Simulation summary

SrCa7Mn8O21 (P1) | hybrid DFT (HSE06) | calculated E_g (one spin channel): 3.85 eV
rubidium manganese thorium selenide RbMnThSe3 (Cmcm, orthorhombic) | hybrid DFT (HSE06) | calculated E_g (one spin channel): 2.75 eV
rubidium cobalt actinium fluoride Rb2Co3AcF12 (R-3, rhombohedral) | hybrid DFT (HSE06) | calculated E_g (one spin channel): 6.98 eV
Cu5O(PO4)3 (P21/m, monoclinic) | hybrid DFT (HSE06) | calculated E_g (one spin channel): 3.37 eV
Cu2SbBr6 (C2/m) | hybrid DFT (HSE06) | calculated E_g (one spin channel): 2.68 eV
silver cadmium manganese chloride AgCdMnCl6 (P-31c, trigonal) | hybrid DFT (HSE06) | calculated E_g (one spin channel): 4.56 eV
LaCuON (P4/nmm, tetragonal) | hybrid DFT (HSE06) | calculated E_g (one spin channel): 3.08 eV
copper manganese chromium selenide CuMn3Cr8Se16 (R3m, rhombohedral) | hybrid DFT (HSE06) | calculated E_g (one spin channel): 2.51 eV
barium europium vanadium oxide BaEuVO4 (C2, monoclinic) | hybrid DFT (HSE06) | calculated E_g (one spin channel): 3.63 eV
silver vanadium oxide AgV6O15 (P-1, triclinic) | hybrid DFT (HSE06) | calculated E_g (one spin channel): 2.91 eV
strontium yttrium iron oxide Sr3YFe2O9 (P-3m1, trigonal) | hybrid DFT (HSE06) | calculated E_g (one spin channel): 2.48 eV
strontium lanthanum rhodium oxide SrLa3Rh4O12 (Pm, monoclinic) | hybrid DFT (HSE06) | calculated E_g (one spin channel): 1.81 eV
lithium silver chloride Li3Ag2Cl6 (C2/m, monoclinic) | hybrid DFT (HSE06) | calculated E_g (one spin channel): 5.21 eV